At the r²SCAN level, MgScCu2 [Immm] shows a unit cell volume (Z = 2) of 127.9 Å³.

At the r²SCAN level, TiFeIrAl [#216] shows a unit cell volume (16 atoms) of 210.2 Å³.

According to SevenNet-0 (machine-learned potential), CaFeO4 [I41/a] has a volume of the conventional unit cell of 297.3 Å³ and a number of atoms in the cell of 24.

According to r²SCAN, Ta<sub>4</sub>ZnC<sub>2</sub>P [#187] has a cell volume of 111.0 Å³ and a number of atoms in the cell of 8.

At the HSE06 level, BaSrAl<sub>2</sub>Ge<sub>2</sub>N<sub>6</sub> [#4] shows a unit-cell volume (24 atoms) of 320.9 Å³.

At the r²SCAN level, Ga<sub>3</sub>BN<sub>4</sub> [#215] shows a volume of the conventional unit cell of 78.66 Å³ and a number of formula units Z of 1.

At the GFN1-xTB (tight binding) level, alpha-PbO2-type TiO<sub>2</sub> shows a cell volume V (Z = 4) of 109.9 Å³.

According to EAM (force field), TaWCo<sub>4</sub> [#65] (remark: doubtful: it relaxed to a cell whose proportions differ from the given one's by over 8%) has a volume of the unit cell (Z = 2) of 154.9 Å³ and a volume per atom of 12.91 Å³.